Simulation summary

1. CaAt2 [P-3m1]: r2SCAN+rVV10 formation energy -1.58 eV per atom
2. orthorhombic Au11Bi3 [Immm]: r2SCAN formation energy 0.07 eV per atom
3. trigonal BaLaIO6 [P312]: r2SCAN formation energy -1.99 eV per atom
4. trigonal Mn2NiPt9 [P-3m1]: HSE06 (remark: doubtful) formation energy -0.47 eV per atom
5. BaLuO6I [P312]: WC formation energy -1.90 eV per atom
6. tetragonal IrTaO5 [P4/nmm]: r2SCAN+rVV10 formation energy -1.75 eV per atom
7. orthorhombic Gd4GaSbS9 [Aea2]: r2SCAN+D4 formation energy -1.81 eV per atom
8. tetragonal Ba4SbP2 [I-42d]: r2SCAN+rVV10 formation energy -1.21 eV per atom
9. Ce2Co15Al2 [R-3m]: r2SCAN formation energy -0.11 eV per atom
10. rhombohedral Zr6Al7 [R-3m]: r2SCAN formation energy -0.56 eV per atom
11. tetragonal Y2Mn2O3S2 [I4/mmm]: r2SCAN formation energy -2.53 eV per atom
12. monoclinic Mo4RhB4 [C2/m]: r2SCAN formation energy -0.47 eV per atom
13. CsV6Sb6 [C2/m]: r2SCAN+rVV10 formation energy -0.33 eV per atom
14. orthorhombic Ba2SbS3 [Immm]: r2SCAN+rVV10 formation energy -1.68 eV per atom
15. orthorhombic WRu2Ir [Cmcm]: PBEsol formation energy -0.24 eV per atom
16. monoclinic La8W2Te4SeS [C2/m]: BEEF-vdW formation energy -0.97 eV per atom
17. rhombohedral Na3Pu3SnS8 [R-3m]: r2SCAN formation energy -1.64 eV per atom
18. VW3 [Fm-3m]: SOGGA formation energy -0.09 eV per atom
19. Ti4CO [P2/m]: PBEsol formation energy -1.31 eV per atom
20. orthorhombic MnAlB3O7 [Cmme]: r2SCAN+U formation energy -2.69 eV per atom
21. Be2Zn2TeSe3 [Pm]: r2SCAN+D3(BJ)-ATM (remark: doubtful: it includes the strain energy of another functional's geometry) formation energy -0.73 eV per atom
22. tetragonal La2NiRh3Sb4 [P-4m2]: r2SCAN formation energy -0.88 eV per atom
23. orthorhombic perovskite terbium scandate: rev-vdW-DF2 formation energy -3.75 eV per atom
24. K4Pt5I6Cl12 [P-1]: r2SCAN formation energy -0.99 eV per atom
25. Mg2Co3Ga [P63/mmc]: r2SCAN formation energy -0.13 eV per atom
26. trigonal CoCu [P-3m1]: r2SCAN formation energy 0.05 eV per atom
27. rhombohedral Pd3In2Sn3 [R-3m]: PBEsol formation energy -0.20 eV per atom
28. rhombohedral Ba2SeBr2 [R-3m]: r2SCAN+rVV10 formation energy -2.39 eV per atom
29. Heusler Pd2TiSn [Fm-3m]: HSE06+D3 formation energy -0.82 eV per atom
30. monoclinic Fr2Na3I5 [C2/m]: PET-MAD-S 1.6 (machine-learned potential) formation energy -1.68 eV per atom
31. monoclinic Mg8In2Ga [C2/m]: r2SCAN formation energy -0.08 eV per atom
32. Cs2KRbTe6 [Cm]: r2SCAN formation energy -0.89 eV per atom